First-principles data

| Compound | Space group | Theory | Maximum atomic magnetic moment μ_max [Bohr magnetons] | Magnetisation μ_0M [T] | Magnitude of the spin polarisation of the Fermi-level density of states [%] | Magnetic energy difference ΔE = E_other − E_FM (lowest-energy other order) [meV per magnetic atom] |
|---|---|---|---|---|---|---|
| hexagonal CoB | P-6m2 | r2SCAN | 0.40 | 0.00 | 0.00 | -13.1 |